Computed values

r2SCAN+rVV10 shifted to the HSE06 gap gives orthorhombic Cs4Au2BiP (Amm2, orthorhombic) a calculated onset above band gap of 0.21 eV, an onset of direct absorption at 10 per μm of 2.00 eV, a direct absorption at 589 nm of 14 per μm and an efficiency of an ideal solar cell 0.5 μm thick by direct absorption of 23.8 %.

r2SCAN+rVV10 gives a hexagonal Ti2AlN(0001)/trigonal CaZn2As2(0001) stack a shortest distance across of 2.57 Å and an interface dipole of 1.01 eV.

r2SCAN predicts that cubic MgTiCu2 (Fm-3m, cubic) has a wavelength (dip in reflectance) of 420 nm and a reflectance (dip in reflectance) of 31 %.

r2SCAN predicts that substitutional Sb on the Ti site (Sb_Ti) in rhombohedral magnesium hexafluorotitanate (R-3, rhombohedral) (1 in 4) (remark: doubtful) has a substitution energy of 7.32 eV.

r2SCAN predicts that the (211) tetragonal Mn3Fe surface (P4/mmm, tetragonal) has a work function of 4.28 eV.

r2SCAN gives orthorhombic Ca2Zn5Ga (Cmcm, orthorhombic) an elastic constant (C44) of 18.7 GPa, an elastic constant (C55) of 35.2 GPa and an elastic constant (C66) of 27.8 GPa.

r2SCAN gives tetragonal La2Pd4GeSi3 (P-4m2, tetragonal) an electrons per atom (filled shells, Ge 4s) of 1.4, a band centre from the Fermi level (filled shells, Ge 4s) of -8.86 eV, an electrons per atom (filled shells, Ge 4p) of 2.7, a band centre from the Fermi level (filled shells, Ge 4p) of -3.36 eV, an electrons per atom (filled shells, Si 3p) of 2.8 and a band centre from the Fermi level (filled shells, Si 3p) of -3.16 eV.

HSE06 gives AgCu2GaTe4 (I-42m) a calculated band gap of 0.00 eV.

r2SCAN+U gives Ba2MnSi2O7 (P42/mnm) a formation energy of -3.13 eV/atom.

r2SCAN predicts that monoclinic Mg8Pt2Ga (C2/m, monoclinic) has an absorption of a small sphere in water (400 to 700 nm) of 16 μm²/μm³ and an absorption of a small sphere in water (700 to 1350 nm) of 3.6 μm²/μm³.

r2SCAN predicts that trigonal LaTiSbO6 (P-31c, trigonal) has an electrons per atom (filled shells, Sb 5s) of 0.7, a band centre from the valence band top (filled shells, Sb 5s) of -6.98 eV, an electrons per atom (filled shells, Sb 5p) of 1.0, a band centre from the valence band top (filled shells, Sb 5p) of -4.00 eV, an electrons per atom (filled shells, O 2p) of 4.9 and a band centre from the valence band top (filled shells, O 2p) of -1.70 eV.

r2SCAN gives cubic CrZn6 (Fm-3m, cubic) a log moment slope with log volume of 1.37 and a hydrostatic bulk modulus of 83.3 GPa.

Boltzmann equation in r2SCAN gives CuAu-ordered GaAlN2 (P-4m2, tetragonal) (temperature: 300) a mean lattice thermal conductivity in r2SCAN at 300 K of 145.1 W/(m K), a lattice thermal conductivity in its worst direction at 300 K by the Boltzmann equation in r2SCAN of 118.51 W/(m K), a ratio of the best direction's lattice thermal conductivity to the worst's at 300 K by the Boltzmann equation in r2SCAN of 1.34, a mean width of the phonons, as a share of their frequency, at 300 K by the Boltzmann equation in r2SCAN of 0.33 % and a share of the lattice thermal conductivity that is tunnelling between modes at 300 K by the Boltzmann equation in r2SCAN of 0.04 %.

HSE06 gives the (110) double perovskite Ba2YOsO6 surface (8.8 Å film) (remark: not the ground state) a work function of 3.74 eV.

r2SCAN gives Mg on Ga's site next to a vacancy of Ga in zinc-blende GaP (F-43m) (remark: Mg_Ga–v_Ga can rearrange into a lower defect) a transition level above valence band (-2/-3) of 1.00 eV and a transition level above valence band (-3/-4) of 1.46 eV.

r2SCAN+U gives monoclinic strontium cobalt tungstate (C2/m, monoclinic) an energy above hull of 0.0 meV/atom and a density of 6.83 g/cm³.